DFT results

CsYCdN₂ (P4̄m2, #115) by AM05 => conventional cell volume 121.4 Å³, number of atoms in the cell 5, volume per atom 24.27 Å³